Computed values

Sc3Co2Si3 [Cmcm] was studied in PET-OMAD-S (machine-learned potential), where its volume of the conventional unit cell (Z = 4) equals 484.7 Å³.